| formula | symmetry | functional | result |
|---|---|---|---|
| AgLiN₂O₄ | Cm, #8 | SevenNet-l3i5+D3(BJ) (machine-learned potential) | cell volume 182.8 Å³; number of atoms in the cell 16 |
| F₆HgPdRb₂ | P4/mbm, #127 | DFT-r2SCAN | cell volume 339.2 Å³; number of formula units Z 2 |